At the r²SCAN level, La6NiAg2 (P21/c, #14) shows a density of states at the Fermi level of 1.14 per eV per atom.
At the r²SCAN level, HfTi5Ga6 (Immm, #71) shows a density of states at the Fermi level of 0.62 per eV per atom.
At the r²SCAN level, YTaSi (I4/mmm) shows a density of states at the Fermi level of 0.57 per eV per atom.
At the r²SCAN level, Ca4AgGa3 (Pmm2, #25) shows a density of states at the Fermi level of 0.61 per eV per atom.
According to r²SCAN, Pt2CuGe (Cmcm, #63) has a density of states at the Fermi level of 0.30 per eV per atom.
According to r²SCAN, NaCl-type RhH has a density of states at the Fermi level of 0.50 per eV per atom.
According to r²SCAN, Lu2Mn12P7 (P-6, #174) has a density of states at the Fermi level of 0.55 per eV per atom.
According to r²SCAN, Mn2CoAl (P4mm, #99) has a density of states at the Fermi level of 0.52 per eV per atom.